First-principles data

| Compound | Symmetry | Theory | Result |
|---|---|---|---|
| CaPuTiO6 | P-31c | r²SCAN | electron DOS effective mass 11 m₀; effective density of states at the conduction band edge at 300 K 8.7e+20 cm⁻³; separation between the lowest conduction band and the next one of the same spin 0.00 eV; separation between the spin-up and spin-down conduction band minima 0.62 eV; effective mass of holes 17 m₀; hole DOS mass mdh 13 m₀ |
| barium strontium scandium oxide (BaSr2Sc2O6) | I4/mmm | r²SCAN | electron DOS effective mass 2.1 m₀; effective density of states at the conduction band edge at 300 K 7.4e+19 cm⁻³; spacing of the two lowest CBs 3.04 eV; effective mass of holes 1.5 m₀; hole DOS mass mdh 2.7 m₀; hole effective density of states (Nv) at 300 K 1.1e+20 cm⁻³ |
| thallium oxide (Tl4O3) | P21/m | r2SCAN+rVV10 | electron DOS effective mass 0.45 m₀; effective density of states at the conduction band edge at 300 K 7.6e+18 cm⁻³; spacing of the two lowest CBs 1.03 eV; effective mass of holes 0.78 m₀; hole DOS mass mdh 1.2 m₀; hole effective density of states (Nv) at 300 K 3.1e+19 cm⁻³ |
| chromium vanadium oxide (CrVO3) | P-1 | r2SCAN+U | electron DOS effective mass 7.8 m₀; effective density of states at the conduction band edge at 300 K 5.5e+20 cm⁻³; separation between the lowest conduction band and the next one of the same spin 0.16 eV; effective mass of holes 13 m₀; hole DOS mass mdh 10 m₀; hole effective density of states (Nv) at 300 K 8e+20 cm⁻³ |
| Sr3Te2S | I4/mmm | r2SCAN+rVV10 | electron DOS effective mass 0.54 m₀; effective density of states at the conduction band edge at 300 K 1e+19 cm⁻³; spacing of the two lowest CBs 0.52 eV; effective mass of holes 0.59 m₀; hole DOS mass mdh 1.0 m₀; hole effective density of states (Nv) at 300 K 2.7e+19 cm⁻³ |
| C4H4CoN2O10V4 | P21/m | r2SCAN+rVV10 | electron DOS effective mass 6.0 m₀; effective density of states at the conduction band edge at 300 K 3.7e+20 cm⁻³; separation between the lowest conduction band and the next one of the same spin 0.00 eV; separation between the spin-up and spin-down conduction band minima 0.34 eV; effective mass of holes 4.5 m₀; hole DOS mass mdh 5.6 m₀ |
| sodium bismuth uranium sulfide (Na3Bi3US8) | R-3m | r2SCAN+rVV10 | electron DOS effective mass 4.1 m₀; effective density of states at the conduction band edge at 300 K 2.1e+20 cm⁻³; separation between the lowest conduction band and the next one of the same spin 0.00 eV; effective mass of holes 13 m₀; hole DOS mass mdh 7.3 m₀; hole effective density of states (Nv) at 300 K 4.9e+20 cm⁻³ |
| ThH2I2 | R-3m | r2SCAN+rVV10 | electron DOS effective mass 5.2 m₀; effective density of states at the conduction band edge at 300 K 3e+20 cm⁻³; spacing of the two lowest CBs 0.00 eV; effective mass of holes 1.1 m₀; hole DOS mass mdh 2.1 m₀; hole effective density of states (Nv) at 300 K 7.4e+19 cm⁻³ |
| chalcopyrite CuBS2 | - | r²SCAN | electron DOS effective mass 0.47 m₀; effective density of states at the conduction band edge at 300 K 8.1e+18 cm⁻³; spacing of the two lowest CBs 1.14 eV; effective mass of holes 0.98 m₀; hole DOS mass mdh 0.96 m₀; hole effective density of states (Nv) at 300 K 2.4e+19 cm⁻³ |
| C18H14O2 | P-1 | r2SCAN+rVV10 | electron DOS effective mass 4.8 m₀; effective density of states at the conduction band edge at 300 K 2.6e+20 cm⁻³; spacing of the two lowest CBs 0.15 eV; effective mass of holes 4.4 m₀; hole DOS mass mdh 4.9 m₀; hole effective density of states (Nv) at 300 K 2.7e+20 cm⁻³ |
| mercury titanium iodide (HgTi2I6) | C2/m | r2SCAN+U+rVV10 | electron DOS effective mass 4.0 m₀; effective density of states at the conduction band edge at 300 K 2e+20 cm⁻³; separation between the lowest conduction band and the next one of the same spin 0.00 eV; separation between the spin-up and spin-down conduction band minima 0.60 eV; effective mass of holes 0.53 m₀; hole DOS mass mdh 0.44 m₀ |
| lithium lanthanum zirconium nitride (LiLaZr2N4) | Cmcm | r²SCAN | electron DOS effective mass 0.45 m₀; effective density of states at the conduction band edge at 300 K 7.6e+18 cm⁻³; spacing of the two lowest CBs 0.65 eV; effective mass of holes 1.1 m₀; hole DOS mass mdh 1.9 m₀; hole effective density of states (Nv) at 300 K 6.8e+19 cm⁻³ |
| Rb3CaF6 | P-1 | r²SCAN | electron DOS effective mass 8.6 m₀; effective density of states at the conduction band edge at 300 K 6.3e+20 cm⁻³; effective mass of holes 5.7 m₀; hole DOS mass mdh 10 m₀; hole effective density of states (Nv) at 300 K 8.1e+20 cm⁻³; VB1–VB2 splitting in the spin channel of the VBM 0.01 eV |
| Cs2PdSeS | Imm2 | r2SCAN+rVV10 | electron DOS effective mass 4.7 m₀; effective density of states at the conduction band edge at 300 K 2.6e+20 cm⁻³; spacing of the two lowest CBs 1.84 eV; effective mass of holes 1.2 m₀; hole DOS mass mdh 1.3 m₀; hole effective density of states (Nv) at 300 K 3.5e+19 cm⁻³ |
| barium magnesium selenide (BaMg2Se3) | Immm | r2SCAN+rVV10 | electron DOS effective mass 0.44 m₀; effective density of states at the conduction band edge at 300 K 7.2e+18 cm⁻³; spacing of the two lowest CBs 1.00 eV; effective mass of holes 0.49 m₀; hole DOS mass mdh 0.56 m₀; hole effective density of states (Nv) at 300 K 1e+19 cm⁻³ |
| Sr2Cu2CoO2S2 | I4/mmm | r²SCAN | electron DOS effective mass 1.1 m₀; effective density of states at the conduction band edge at 300 K 3e+19 cm⁻³; separation between the lowest conduction band and the next one of the same spin 0.40 eV; effective mass of holes 2.0 m₀; hole DOS mass mdh 5.6 m₀; hole effective density of states (Nv) at 300 K 3.3e+20 cm⁻³ |
| ZnVO(SeO3)2 | P21/c | r2SCAN+U | electron DOS effective mass 3.0 m₀; effective density of states at the conduction band edge at 300 K 1.3e+20 cm⁻³; separation between the lowest conduction band and the next one of the same spin 0.00 eV; separation between the spin-up and spin-down conduction band minima 0.22 eV; effective mass of holes 12 m₀; hole DOS mass mdh 7.3 m₀ |
| rubidium uranium sulfide (Rb5US5) | C2/m | r2SCAN+rVV10 | electron DOS effective mass 9.5 m₀; effective density of states at the conduction band edge at 300 K 7.4e+20 cm⁻³; separation between the lowest conduction band and the next one of the same spin 0.12 eV; hole DOS mass mdh 22 m₀; hole effective density of states (Nv) at 300 K 2.6e+21 cm⁻³; VB1–VB2 splitting in the spin channel of the VBM 0.28 eV |
| BaAgCmSe3 | Cmcm | r2SCAN+rVV10 | electron DOS effective mass 0.80 m₀; effective density of states at the conduction band edge at 300 K 1.8e+19 cm⁻³; separation between the lowest conduction band and the next one of the same spin 0.25 eV; effective mass of holes 0.85 m₀; hole DOS mass mdh 0.94 m₀; hole effective density of states (Nv) at 300 K 2.3e+19 cm⁻³ |
| cesium silver bismuth chloride (CsAg2BiCl6) | R3 | r2SCAN+rVV10 | electron DOS effective mass 1.4 m₀; effective density of states at the conduction band edge at 300 K 4.1e+19 cm⁻³; spacing of the two lowest CBs 0.43 eV; effective mass of holes 1.6 m₀; hole DOS mass mdh 5.9 m₀; hole effective density of states (Nv) at 300 K 3.6e+20 cm⁻³ |
| BaV2(P2O7)2 | C2/c | r2SCAN+U | electron DOS effective mass 13 m₀; effective density of states at the conduction band edge at 300 K 1.1e+21 cm⁻³; separation between the lowest conduction band and the next one of the same spin 0.19 eV; separation between the spin-up and spin-down conduction band minima 0.01 eV; effective mass of holes 14 m₀; hole DOS mass mdh 8.6 m₀ |
| V(CO3)2 | C2/c | r2SCAN+U | electron DOS effective mass 3.0 m₀; effective density of states at the conduction band edge at 300 K 1.3e+20 cm⁻³; separation between the lowest conduction band and the next one of the same spin 0.16 eV; separation between the spin-up and spin-down conduction band minima 0.71 eV; effective mass of holes 2.9 m₀; hole DOS mass mdh 2.8 m₀ |
| sodium iron aluminum oxide (Na4Fe3AlO8) | P1 | r2SCAN+U | electron DOS effective mass 17 m₀; effective density of states at the conduction band edge at 300 K 1.7e+21 cm⁻³; separation between the lowest conduction band and the next one of the same spin 0.00 eV; effective mass of holes 11 m₀; hole DOS mass mdh 9.5 m₀; hole effective density of states (Nv) at 300 K 7.3e+20 cm⁻³ |
| cesium chromium tin fluoride (CsCrSnF6) | Cm | r2SCAN+U | electron DOS effective mass 5.1 m₀; effective density of states at the conduction band edge at 300 K 2.9e+20 cm⁻³; separation between the lowest conduction band and the next one of the same spin 0.16 eV; separation between the spin-up and spin-down conduction band minima 0.69 eV; effective mass of holes 4.7 m₀; hole DOS mass mdh 6.2 m₀ |